Calculated properties

ZnAl2GeSe6 (space group P-4) by r²SCAN+rVV10 -> net magnetization 0.00 Bohr magnetons per atom
AgCrSe2 (space group R3m) by DFT-r2SCAN -> electron effective mass for density of states calculations 0.65 m_e, effective DOS Nc (T = 300 K) 1.3e+19 cm^-3, energy offset of the next same-spin conduction band 1.58 eV, absolute energy difference between the majority- and minority-spin conduction band edges 1.02 eV, effective mass of holes 2.0 m_e, hole density-of-states effective mass 3.4 m_e
LaMnSbO (space group P4/nmm), (101) surface, ending in La over MnO, from the bulk band edges by DFT-HSE06 -> conduction band minimum below the vacuum level 1.94 eV
BaGa2Ge2O8 (space group P21/c), substitutional Mg on the Ga site (Mg_Ga), atomic position 4e: 0.43, 0.08, 0.73 by DFT-HSE06 -> charge-state transition level (0/-) referenced to the VBM 1.25 eV, charge-state transition level (0/-) under the CBM 4.08 eV
BeSiAsP (space group Cc) by r²SCAN + spin-orbit coupling -> intrinsic Seebeck coefficient along the direction of highest electrical conductivity at 600 K -48 μV K⁻¹, intrinsic Seebeck coefficient along the direction of highest electrical conductivity at 900 K -19 μV K⁻¹, intrinsic S at T = 600 K along the principal axis with the second-largest σ -137 μV K⁻¹, intrinsic S at T = 900 K along the principal axis with the second-largest σ -78 μV K⁻¹, S (undoped, third-best conducting axis, 600 K) -187 μV K⁻¹, S (undoped, third-best conducting axis, 900 K) -61 μV K⁻¹
ScZr5N6 (space group C2/m) by r²SCAN with the coupling to phonons -> Sommerfeld constant from r2SCAN with any spin-orbit coupling correction included 13.51 mJ/(mol K²)
Fe2ZnGa4Ge (space group Pnnm), temperature: 600, bands: hse06, carriers: holes, doping: 19 by AMSET without the carriers' screening of phonons (r²SCAN's bands fitted to HSE06's, with spin-orbit coupling) -> AMSET hole drift mobility at T = 600 K 44 cm² V⁻¹ s⁻¹, AMSET hole mobility along the second-best axis at 600 K 49 cm² V⁻¹ s⁻¹, relative contribution of polar optical phonons to hole scattering in the pure crystal at 600 K 99 %, hole POP scattering rate at 600 K (undoped crystal) 59.6 per ps, AMSET carrier mobility at a p-type doping level of 10¹⁹ cm⁻³ and T = 600 K 41 cm² V⁻¹ s⁻¹, electrical conductivity σ computed with AMSET for 10¹⁹ cm⁻³ hole doping at 600 K 65 S/cm
cubic perovskite PbMnO3 by r²SCAN+U -> magnetic moment at the Pb site -0.03 μ_B, magnetic moment at the Mn site 2.87 μ_B, magnetic moment at the O site -0.07 μ_B
TaNbMnFe (space group F-43m) by r²SCAN + spin-orbit coupling -> MAE density 1.68 MJ/m³, magnetic anisotropy energy (MAE) 0.60 meV per magnetic atom
CuCd4O(OH)3Cl4 (space group P3m1) by r²SCAN+rVV10 -> formation enthalpy -1.21 eV/atom
NaCdGe (space group P21/c), (10-2) surface by DFT-r2SCAN -> WF 2.94 eV
CaCu2Si (space group P63/mmc) by DFT-r2SCAN -> D(EF) 0.30 per eV per atom
KCeBe2H8 (space group R-3m) by DFT-r2SCAN -> Be quadrupolar coupling constant CQ (absolute value) 0.505 MHz, position of the highest-frequency peak in the beryllium NQR spectrum 0.252 MHz
Ba4Bi3FeO12 (space group Im-3m) by r²SCAN+U -> bare plasma frequency ωpl 2.35 eV, root mean square (RMS) electron velocity on the Fermi surface 5.46 ×10⁵ m/s, ρ0 × λ 51.8 ×10⁻¹⁶ Ω m², transport spin polarisation 13 %
AuAsO2 (space group C2), temp. 300 K by r²SCAN+rVV10 -> phonon frequency at 50% of cumulative κ_lat (grain size 100 nm) 45 cm^-1, phonon frequency at 90% of cumulative κ_lat (grain size 100 nm) 182 cm^-1
Rb2IrF6 (space group P-3m1) by DFT-HSE06 -> calculated smallest valence-to-conduction band separation at the same k-point 2.21 eV
GaAl3PAs3 (space group Cm), -0.5% (010) biaxial strain by DFT-r2SCAN -> frequency of the lowest Γ-point optical mode (negative values denote imaginary frequencies) 74.27 cm^-1, mean clamped-ion dielectric constant 8.602, directionally averaged long-wavelength refractive index 2.933
LaCuTa2O7Br (space group P4/mmm) by DFT-r2SCAN -> mean Cu spin moment together with the spin it induces in its surroundings 0.86 μ_B
B-type Y2O3 by DD-RSH-CAM with spin-orbit coupling -> calculated Eg^dir − Eg (DD-RSH-CAM) 0.24 eV
Sr2ZnPtO6 (space group P21/c) by DFT-r2SCAN -> average Bader charge of Sr 1.64 e, average Bader charge of Zn 1.44 e, average Bader charge of Pt 1.92 e, average Bader charge of O -1.11 e
NbZnAl (space group Amm2) by DFT-r2SCAN -> stiffness coefficient c11 276 GPa, stiffness coefficient c12 86.8 GPa, stiffness coefficient c13 91.0 GPa, stiffness coefficient c22 309 GPa, stiffness coefficient c23 72.6 GPa, stiffness coefficient c33 316 GPa
Ca4N2Se (space group Cmcm) by DFT-r2SCAN -> shortest Ca–N distance 2.38 Å, shortest Ca–Se distance 2.83 Å
AcNpHfO6 (space group P-31c) by r²SCAN+U -> average Bader charge of Ac 2.40 e, average Bader charge of Np 2.68 e, average Bader charge of Hf 2.67 e, average Bader charge of O -1.29 e
Rh8Pt (space group I4/mmm) by DFT-r2SCAN (remark: metallic, and in good metals electrons carry most of the heat) -> ratio of bulk modulus to shear modulus 1.81, speed of longitudinal sound waves 6.02 km/s, transverse wave speed cT 3.40 km/s, average sound velocity 3.78 km/s, TD 468 K, minimum lattice thermal conductivity 1.2 W m-1 K-1